First-principles data

## Cu$_{2}$CaGeTe$_{4}$ (No. 40)
r2SCAN results
calculated band gap: 0.0 eV

## NbAl$_{2}$ (No. 65)
r2SCAN results
states at the Fermi level per eV per atom of its element (Nb 4d): 0.93
states at the Fermi level per eV per atom of its element (Al 3p): 0.11